Calculated properties

formula	symmetry	method	mean electron mass [electron masses]
Ti11O14	P-1	r²SCAN+U	1.00
C2O2Cl2	Pbca, no. 61	r²SCAN+rVV10	4.40